First-principles data

HSE06 hybrid DFT run on ZrMg₆S₈ [P3̄m1] finished: magnetic moment = 0.00 μB/formula unit
optB88-vdW run on RuMn3Te8 [R-3] (remark: another spin order may be lower) finished: total spin moment = 3.25 μB per formula unit
r2SCAN meta-GGA run on V₄CuLi₃O₁₂ [C2] finished: net magnetic moment = 0.00 μB per formula unit
r²SCAN+D4 run on Bi₂Ge₄Se₇ [P3̄] finished: total magnetic moment = 0.00 μB/formula unit
r2SCAN meta-GGA run on NbZr₃N₄ [Pm3̄m] finished: magnetic moment = 0.00 μB/formula unit
r2SCAN meta-GGA run on In₂Mg₂Se₅ [P3̄m1] finished: magnetic moment = 0.00 μB per formula unit
r²SCAN+rVV10 run on PdCd₂₄Hg₇Te₃₂ [P2] finished: magnetic moment per formula unit = 0.00 μB
DFT (PBE) run on Hf₂TbB₆ [P6/mmm] (remark: 4f moments left out) finished: magnetic moment = 0.00 μB/formula unit